Calculations on LiCa2Rh3 (R-3m) with r2SCAN meta-GGA yield a unit cell volume (hexagonal axes, 18 atoms) of 321.7 Å³. With DFT (PBEsol), we obtain for CuH (P63mc, no. 186) a unit cell volume of 31.17 Å³ and a number of formula units Z of 2. With r2SCANh, we obtain for Ag15B16BrO32 (P1) a unit cell volume of 938.9 Å³ and a number of formula units Z of 1. Calculations on Sr2Ni2Sn2N (C2/m) with r2SCAN meta-GGA yield a unit cell volume of 302.7 Å³, a number of formula units Z of 2 and a volume per atom of 21.62 Å³. Calculations on CaHf4N6 (Cmcm, no. 63) with HSE06 hybrid DFT yield a unit cell volume (Z = 4) of 557.0 Å³. With r2SCAN meta-GGA, we obtain for C4Th (C2/m, no. 12) a unit cell volume (10 atoms) of 121.9 Å³ and a volume per atom of 12.19 Å³. With r2SCAN meta-GGA, we obtain for pyrochlore O7Sm2Sn2 a unit cell volume (88 atoms) of 1166 Å³ and a volume per atom of 13.25 Å³. Calculations on Ga4TeSeS2 (Fmm2) with DFT (PBEsol) yield a unit cell volume of 723.9 Å³, a number of atoms in the cell of 32 and a volume per atom of 22.62 Å³.